[r²SCAN with spin-orbit coupling] MgHgSn2As4 [I-4]: r²SCAN bandgap Eg with SOC = 0.10 eV